HSE06+D3(BJ) gives NbS2Se2Ta (space group No. 6) (superlattice, 2/2 stacking) (remark: doubtful: this method may have relaxed the cell to another structure than the given one) a volume of 19.0 A^3/atom.